tetragonal Li$_2$ReF$_6$ in P4$_2$/mnm, no. 136 by r2SCAN → electric field gradient V$_{zz}$ at Li -0.03 ×10²¹ V/m², η$_Q$(Li) 0.41, absolute value of the nuclear quadrupole coupling constant of lithium 0.029 MHz, highest Li NQR frequency 0.015 MHz, electric field gradient V$_{zz}$ at Re 7.88 ×10²¹ V/m², η$_Q$(Re) 0.80
trigonal NaScVBr$_6$ in P-31c, no. 163 by r2SCAN+U+rVV10 → electric field gradient V$_{zz}$ at Na -0.153 ×10²¹ V/m², η$_Q$(Na) 0.00, absolute value of the nuclear quadrupole coupling constant of sodium 0.384 MHz, highest Na NQR frequency 0.192 MHz, electric field gradient V$_{zz}$ at Sc 0.053 ×10²¹ V/m², η$_Q$(Sc) 0.00
orthorhombic ordered Ba$_{0.5}$Ca$_{0.5}$Pd$_5$ in Pmmm, no. 47 by r2SCAN → electric field gradient V$_{zz}$ at Ba 5.79 ×10²¹ V/m², η$_Q$(Ba) 0.12, absolute value of the nuclear quadrupole coupling constant of barium 33.1 MHz, highest Ba NQR frequency 16.6 MHz, electric field gradient V$_{zz}$ at Ca 2.70 ×10²¹ V/m², η$_Q$(Ca) 0.08
orthorhombic CsAgCdO$_2$ in Cmme, no. 67 by r2SCAN → electric field gradient V$_{zz}$ at Cd -8.37 ×10²¹ V/m², η$_Q$(Cd) 0.93, electric field gradient V$_{zz}$ at O 2.84 ×10²¹ V/m², η$_Q$(O) 0.31, absolute value of the nuclear quadrupole coupling constant of oxygen 1.76 MHz, highest O NQR frequency 0.518 MHz
trigonal PbBiPuO$_6$ in P-31c, no. 163 by r2SCAN+U → electric field gradient V$_{zz}$ at O -4.66 ×10²¹ V/m², η$_Q$(O) 0.70, absolute value of the nuclear quadrupole coupling constant of oxygen 2.89 MHz, highest O NQR frequency 0.803 MHz
rhombohedral CmHI$_2$ in R3m, no. 160 by r2SCAN+rVV10 → electric field gradient V$_{zz}$ at H -0.38 ×10²¹ V/m², η$_Q$(H) 0.02, absolute value of the nuclear quadrupole coupling constant of hydrogen 0.026 MHz, highest H NQR frequency 0.020 MHz
trigonal Sr$_3$Al$_2$HfO$_8$ in P-3m1, no. 164 by r2SCAN → electric field gradient V$_{zz}$ at Al -3.64 ×10²¹ V/m², η$_Q$(Al) 0.00, absolute value of the nuclear quadrupole coupling constant of aluminum 12.9 MHz, highest Al NQR frequency 3.87 MHz, electric field gradient V$_{zz}$ at Hf -8.83 ×10²¹ V/m², η$_Q$(Hf) 0.00
cubic Co$_2$Pd in Fd-3m, no. 227 by r2SCAN → electric field gradient V$_{zz}$ at Co -5.94 ×10²¹ V/m², η$_Q$(Co) 0.00, absolute value of the nuclear quadrupole coupling constant of cobalt 60.3 MHz, highest Co NQR frequency 12.9 MHz, electric field gradient V$_{zz}$ at Pd 0.00 ×10²¹ V/m²